Calculated properties

Within r2SCAN+rVV10, NbWO5Cl (Pm) is found to have a net moment of 0.00 μB/formula unit.
Within r²SCAN, PbTh2C (R-3m) is found to have a net magnetic moment of 0.00 μB per formula unit.
Cu3S2 (P-42_1m) was studied in GGA-PBEsol, where its net magnetic moment equals 0.00 μB/formula unit.
Within r²SCAN, Al3LuO6 (P4/nmm) is found to have a magnetic moment per formula unit of 0.00 μB.
Within r²SCAN, Ga3AgP2Se2 (P-4m2) is found to have a M_tot per f.u. of 0.00 μ_B.
Within r²SCAN, Ba2SnWO6 (P21/c) is found to have a net magnetic moment of 0.00 μB/formula unit.
B4O3N2 (C2/c) was studied in r2SCAN+rVV10, where its magnetic moment per formula unit equals 0.00 μB.
Within BLYP, AlCr2VO6 (R3) (remark: not the ground state) is found to have a magnetic moment of 8.0 μB per formula unit.
MgGe3Se4 (R3m) was studied in r2SCAN+rVV10, where its magnetic moment per formula unit equals 0.00 μB.
Within r²SCAN, Ca2GeO4 (Fd-3m) is found to have a total spin moment of 0.00 μB per formula unit.
Cu3BrCl2 (Cmc2_1) was studied in r2SCAN+rVV10, where its magnetic moment equals 0.00 μB/formula unit.
Within HSE, Mg3TeO6 (R-3) is found to have a magnetic moment of 0.00 μB per formula unit.